DFT results

r2SCAN with spin-orbit coupling in second variation gives Fe2Pd3 in Cmcm, no. 63 an orbital moment of the most magnetic atom in r2SCAN of 0.053 μB.